Calculated properties

According to r2SCAN+SOC, C$_4$H$_6$N$_4$O$_3$S$_2$ [#2] has a spin-splitting energy ΔE (VB) of 0.00 meV, a valence-band spin-splitting coefficient α of 0.00 eV Å, an energy separation of the spin-split conduction bands of 0.00 meV and a CB spin-splitting coefficient α of 0.00 eV Å. According to HSE, TiGe2O6 [C2/c] has a clamped-ion dielectric permittivity ε(∞) of 3.48, a n of 1.87, a refractive index anisotropy (Δn) of 0.089, a reflectivity below the band gap of 0.091 and an electronic polarisability of 12.5 Å³ per formula unit. According to r2SCAN+rVV10, GeO [Pmn21] (at 300 K) has a lattice contribution to the thermal conductivity of 13 W/m·K, a κ$_L$ (isotopically pure) of 14 W/m·K, a lattice thermal conductivity at a grain size of 100 nm of 8.0 W/m·K, a phononic thermal diffusivity of 6.0 mm²/s, a volumetric specific heat at constant volume of 2.23 MJ/(m³ K) and an anharmonic phonon linewidth as a percentage of phonon frequency (weighted by heat capacity) of 2.0. At the r2SCAN with HSE06's shift level, a-GeSbTeSe (atomic ratio Ge:Sb:Te:Se = 19:34:23:24) (remark: a learned potential made the glass) shows a refractive index at 1550 nm of 4.381.